Simulation summary

1. tantalum arsenide [Immm]: r2SCAN volume of the unit cell 140.5 Å³, number of atoms in the cell 8
2. PbCu15Zn8AlSi7Te32 [P1]: HSEsol volume of the unit cell (Z = 1) 1716 Å³
3. PdV$_5$ [C2/m]: PBE volume of the unit cell (12 atoms) 164.2 Å³
4. C40 VSi2 [P6422]: r2SCAN volume of the unit cell 112.4 Å³, number of formula units Z 3
5. Al$_3$N$_4$Sc [Amm2]: r2SCAN volume of the unit cell (16 atoms) 182.6 Å³
6. MnP-type RhSb: r2SCAN volume of the unit cell (8 atoms) 149.0 Å³, volume per atom 18.63 Å³
7. ClO$_4$Ta [Pc]: r2SCAN+rVV10 volume of the unit cell (Z = 2) 172.2 Å³
8. Co$_3$Ni$_3$TaW [Amm2]: PBEsol volume of the unit cell 183.6 Å³, number of atoms in the cell 16, volume per atom 11.47 Å³
9. Al$_3$As$_4$In$_2$Sb [R3m]: PBEsol volume of the unit cell (hexagonal axes) 784.4 Å³, number of formula units Z 3
10. CaCdIn6 [Fm-3m]: PBEsol volume of the unit cell (Z = 4) 791.7 Å³
11. YScN2 [P4/mmm]: rev-vdW-DF2 volume of the unit cell (4 atoms) 52.42 Å³, volume per atom 13.11 Å³
12. AsAuN$_2$Ti$_4$ [P-6m2]: MACE-MPA-0 (machine-learned potential) volume of the unit cell 106.3 Å³, number of atoms in the cell 8, volume per atom 13.29 Å³